First-principles data

monoclinic La3Pd4Ge2 (No. 12); DFT-r2SCAN; density of states at the Fermi energy: 0.68 per eV per atom
a-Zr0.54Hf0.38Lu0.08O1.96; r2SCAN+rVV10 (remark: a learned potential made the glass); dielectric constant (electronic part): 4.59; εs: 24.2
ScWAs3 (P21/m); r2SCAN+rVV10; volume per atom: 18 Å3/atom
tetragonal IrRh2Zn (No. 119); DFT-PBEsol; θD^el: 398.1 K